Computed values

HSE06+D3 run on rhombohedral barium cerate finished: unit cell volume (hexagonal axes) = 494.4 Å³, number of atoms in the cell = 30
r2SCAN meta-GGA run on PaOs2Si2 (I4/mmm) finished: unit cell volume (Z = 2) = 166.0 Å³, volume per atom = 16.60 Å³
r²SCAN+D3(BJ) run on MoSTe (P63mc) finished: unit cell volume (Z = 2) = 126.8 Å³
PBE+D3(BJ) run on Ag5CuBi2 (Pm) finished: unit cell volume (Z = 1) = 155.8 Å³, volume per atom = 19.47 Å³
HSE06 hybrid DFT run on CuSrSi (P63/mmc) finished: unit cell volume (6 atoms) = 137.8 Å³
r²SCAN+rVV10 run on RbAmS2 (R-3m) finished: unit cell volume (hexagonal axes, 12 atoms) = 339.2 Å³
optB88-vdW run on ZnBa3N2O (P4/mmm) finished: unit cell volume = 156.0 Å³, number of atoms in the cell = 7
HISS run on Ta2VC2Si (I4mm) finished: unit cell volume (Z = 2) = 155.5 Å³
PET-OMat-S (machine-learned potential) run on Zn2SeTe (I-42d) finished: unit cell volume = 423.5 Å³, number of formula units Z = 4
SevenNet-0+D3(BJ) (machine-learned potential) run on Zn2MgS3 (C2221) finished: unit cell volume (24 atoms) = 490.3 Å³
r2SCAN meta-GGA run on CoYC (P4/mmm) finished: unit cell volume = 92.04 Å³, number of atoms in the cell = 6, volume per atom = 15.34 Å³
GGA-PBE run on PdErSi (Pnma) finished: unit cell volume (12 atoms) = 222.5 Å³